| Compound | Symmetry | Functional | Result |
|---|---|---|---|
| TlAgPd2 | P4/mmm | r2SCAN | N(E_F) with SOC 0.17 per eV per atom |
| SnInRhSr | R3m | r2SCAN | N(E_F) with SOC 0.52 per eV per atom |
| BaPd3Sb | Imma | r2SCAN | N(E_F) with SOC 0.34 per eV per atom |
| Zr5Hf | P6/mmm | r2SCAN | N(E_F) with SOC 0.76 per eV per atom; E_coh with spin-orbit coupling 5.67 eV atom⁻¹ |
| CuMn2Sb3 | P-4m2 | r2SCAN | N(E_F) with SOC 0.51 per eV per atom |
| CrMnNa2Te4 | P2/m | r²SCAN+rVV10 | N(E_F) with SOC 0.30 per eV per atom |
| AuPd3YB | P6/mmm | r2SCAN | N(E_F) with SOC 0.37 per eV per atom |
| Bi2Eu | Cmcm | r²SCAN+rVV10 | N(E_F) with SOC 0.54 per eV per atom |
| HfPd9Bi2 | P4/mmm | r2SCAN | N(E_F) with SOC 0.52 per eV per atom |
| PtIrMg4Si2 | P-6m2 | r2SCAN | N(E_F) with SOC 0.16 per eV per atom; E_coh with spin-orbit coupling 4.12 eV atom⁻¹ |
| MgAg14Au | Amm2 | r2SCAN | N(E_F) with SOC 0.26 per eV per atom |
| SnNb5Ta2 | I4/mmm | r2SCAN | N(E_F) with SOC 1.06 per eV per atom |
| SrAg5Sn2 | Immm | r2SCAN | N(E_F) with SOC 0.38 per eV per atom |